First-principles data

Si (Ia-3) by r2SCAN + SOC (remark: The undoped crystal's own electrons and holes change the coefficient by 10 μV/K or more up to 10²⁰ per cm³ at 300 K, up to 10²⁰ at 600 K and up to 10²⁰ at 900 K, and the second set's often at heavier doping and lower temperature too. Those values, of which some even have their sign reversed, hang on the overlap, and on giving electrons and holes the same relaxation time. r2SCAN can close a real gap. HSE06 gives these bands no gap) -> undoped conductivity over relaxation time (300 K) 7.0 ×10¹⁸ per Ω m s, undoped conductivity over relaxation time (600 K) 10 ×10¹⁸ per Ω m s, undoped conductivity over relaxation time (900 K) 15 ×10¹⁸ per Ω m s
Ba₃Ge₂N₂ (P2₁/m) by r2SCAN + SOC (remark: The undoped crystal's own electrons and holes change the coefficient by 10 μV/K or more up to 10²¹ per cm³ at 300 K, up to 10²¹ at 600 K and up to 10²¹ at 900 K, and the second set's often at heavier doping and lower temperature too. Those values, of which some even have their sign reversed, hang on the overlap, and on giving electrons and holes the same relaxation time. r2SCAN can close a real gap. HSE06 gives these bands no gap) -> undoped conductivity over relaxation time (300 K) 79 ×10¹⁸ per Ω m s, undoped conductivity over relaxation time (600 K) 79 ×10¹⁸ per Ω m s, undoped conductivity over relaxation time (900 K) 78 ×10¹⁸ per Ω m s
SbTeSe (C2/m) by r2SCAN + SOC (remark: The undoped crystal's own electrons and holes change the coefficient by 10 μV/K or more up to 10¹⁹ per cm³ at 300 K, up to 10²⁰ at 600 K and up to 10²⁰ at 900 K, and the second set's often at heavier doping and lower temperature too. Those values, of which some even have their sign reversed, hang on the overlap, and on giving electrons and holes the same relaxation time. r2SCAN can close a real gap. HSE06 gives these bands a gap of 0.21 eV) -> undoped conductivity over relaxation time (third, 300 K) 0.92 ×10¹⁸ per Ω m s, undoped conductivity over relaxation time (third, 600 K) 2.9 ×10¹⁸ per Ω m s, undoped conductivity over relaxation time (third, 900 K) 6.0 ×10¹⁸ per Ω m s
KMgBi (P4/nmm) by r2SCAN + SOC (remark: The undoped crystal's own electrons and holes change the coefficient by 10 μV/K or more up to 10¹⁸ per cm³ at 600 K and up to 10¹⁹ at 900 K, and the second set's often at heavier doping and lower temperature too. Those values, of which some even have their sign reversed, hang on the gap, and on giving electrons and holes the same relaxation time. r2SCAN usually makes a gap too narrow. HSE06 gives these bands a gap of 0.46 eV) -> undoped conductivity over relaxation time (a, 600 K) 0.037 ×10¹⁸ per Ω m s, undoped conductivity over relaxation time (a, 900 K) 0.29 ×10¹⁸ per Ω m s, undoped conductivity over relaxation time (c, 900 K) 0.18 ×10¹⁸ per Ω m s
Ru₂ZrSi (Fm-3m) by HSE06 + SOC -> undoped conductivity over relaxation time (600 K) 0.0029 ×10¹⁸ per Ω m s, undoped conductivity over relaxation time (900 K) 0.091 ×10¹⁸ per Ω m s
Cu2CdSiS4 (I-42m) by r2SCAN + SOC -> undoped conductivity over relaxation time (900 K) 0.0018 ×10¹⁸ per Ω m s
LaAsS (Pnma) by HSE06 + SOC -> undoped conductivity over relaxation time (c, 300 K) 0.85 ×10¹⁸ per Ω m s, undoped conductivity over relaxation time (c, 600 K) 3.9 ×10¹⁸ per Ω m s, undoped conductivity over relaxation time (c, 900 K) 7.5 ×10¹⁸ per Ω m s
BaAl₂P₂ (P2₁/c) by r2SCAN + SOC (remark: The undoped crystal's own electrons and holes change the coefficient by 10 μV/K or more up to 10¹⁸ per cm³ at 900 K, and the second set's often at heavier doping and lower temperature too. Those values hang on the gap, and on giving electrons and holes the same relaxation time. r2SCAN usually makes a gap too narrow. HSE06 gives these bands a gap of 1.56 eV) -> undoped conductivity over relaxation time (600 K) 4.4e-05 ×10¹⁸ per Ω m s, undoped conductivity over relaxation time (900 K) 0.0047 ×10¹⁸ per Ω m s